DFT results

Crystal, Symmetry, Method, Remark, Result
Sr₂RuN₂, "I4/mmm, #139", r2SCAN meta-GGA, -, cell volume 192.3 Å³; number of atoms in the cell 10
Sb₃OS₃, "P6₃/m, #176", r2SCAN+rVV10, -, cell volume 334.2 Å³; number of formula units Z 2; volume per atom 23.87 Å³
Li₂SbPO₆, "R3̄, #148", DFT-LDA, -, "cell volume (hexagonal axes, Z = 3) 257.6 Å³; volume per atom 8.588 Å³"
ScTiPt₂, "Cmcm, #63", r2SCAN meta-GGA, -, cell volume 275.8 Å³; number of atoms in the cell 16; volume per atom 17.24 Å³
Sc₂WB₆, "P6/mmm, #191", r2SCAN+rVV10, -, cell volume 83.37 Å³; number of formula units Z 1; volume per atom 9.263 Å³
SiIn, "I4̄m2, #119", DFT (PBE), -, cell volume (4 atoms) 85.95 Å³
PrSbTe, "P4/nmm, #129", DFT (PBEsol), -, cell volume (6 atoms) 169.8 Å³
VBrCl, "P3m1, #156", DFT-LDA, not the ground state, cell volume 62.76 Å³; number of atoms in the cell 3; volume per atom 20.92 Å³
CdSnSe₂, "P4mm, #99", rev-vdW-DF2, -, cell volume (Z = 1) 108.7 Å³
Na2SrGeS4, R3c, SCAN, -, "cell volume (hexagonal axes, 144 atoms) 3313 Å³"
β-PbO, -, rVV10, -, cell volume (Z = 4) 159.7 Å³
K₂CoGeO₄, "I4̄, #82", r2SCAN+U, -, cell volume (16 atoms) 242.2 Å³; volume per atom 15.14 Å³